First-principles data

* orthorhombic VNi3Se4 (space group Ima2): r2SCAN meta-GGA (remark: doubtful) magnetization M 0.08 Bohr magnetons per atom
* monoclinic NiMn2Se4 (space group C2/m): r2SCAN meta-GGA magnetization M 0.86 Bohr magnetons per atom
* tetragonal Hf2VNi9 (space group P4/mmm): r2SCAN meta-GGA magnetization M 0.11 Bohr magnetons per atom
* Cu3GeBr2F6 (space group C2/m): r²SCAN+U magnetization M 0.08 Bohr magnetons per atom
* monoclinic LaAg5In2 (space group Cm): r2SCAN meta-GGA magnetization M 0.00 Bohr magnetons per atom
* Li7Ta11N16 (space group P2/m): r2SCAN meta-GGA magnetization M 0.00 Bohr magnetons per atom
* rhombohedral ZnGa3HfN5 (space group R3m): r²SCAN+rVV10 magnetization M 0.00 Bohr magnetons per atom
* cubic Ti3Pd8Zn2Sn3 (space group Pm-3m): r2SCAN meta-GGA magnetization M 0.00 Bohr magnetons per atom
* AuCu5, (10-10) surface slab, ~12 Å thick ({11-20} of the parent hexagonal lattice), outermost Cu replaced by Ni: r2SCAN meta-GGA magnetization M 0.16 Bohr magnetons per atom
* trigonal KNiRuBr6 (space group P312): r²SCAN+U+rVV10 magnetization M 0.00 Bohr magnetons per atom
* tetragonal NaTl2Ni2F7 (space group I4/mmm): r²SCAN+U magnetization M 0.00 Bohr magnetons per atom
* (100)-oriented tetragonal MnNi2Zn surface (space group I4/mmm), slab thickness = 7.5 Å: HLE17 magnetization M 1.18 Bohr magnetons per atom